Computed values

Formula; Symmetry; Theory; Result; experiment
PdBi2; I4/mcm; r2SCAN+rVV10; "mass per unit volume 12.05 g/cc; E_compound − E_competing phases 66 meV/atom; E_coh per atom 3.34 eV/atom; density of states at the Fermi level 0.44 per eV per atom"; PdBi2 (α, C2/m): density = 11.65 g/cm³ (X-ray density)
Ni4Ta2O9; P-3c1, trigonal; r2SCAN; "mass per unit volume 7.83 g/cc; E_compound − E_competing phases 19 meV/atom; E_coh per atom 6.07 eV/atom"; -
η-Zr3V3N; -; r2SCAN; "mass per unit volume 6.48 g/cc; E_compound − E_competing phases 16 meV/atom; E_coh per atom 5.70 eV/atom; density of states at the Fermi level 0.81 per eV per atom"; -
CsAgS; P4/nmm, tetragonal; r2SCAN; "mass per unit volume 5.366 g/cc; mean nearest-neighbour distance 2.964 Å; unit cell dimension a 4.536 Å; lattice constant c 8.208 Å; average distance from the Cs site to its 13 nearest neighbors 3.748 Å"; -
SrSiN2; P2_1/c, monoclinic; r2SCAN+rVV10; "mass per unit volume 4.38 g/cc; E_compound − E_competing phases -93 meV/atom; E_coh per atom 5.55 eV/atom"; -
PtSnO4(CO2); I4/m, tetragonal; r2SCAN+rVV10; "mass per unit volume 5.39 g/cc; E_compound − E_competing phases 91 meV/atom; E_coh per atom 5.07 eV/atom"; -
C15 HfW2; -; PBEsol; "mass per unit volume 16.90 g/cc; E_compound − E_competing phases -155 meV/atom; density of states at the Fermi level 0.41 per eV per atom"; density = 17.03 g/cm³ (Cu2Mg type)
Zr3FeN; Cmcm; r2SCAN; "mass per unit volume 6.96 g/cc; E_compound − E_competing phases 48 meV/atom; E_coh per atom 6.14 eV/atom; density of states at the Fermi level 0.69 per eV per atom"; -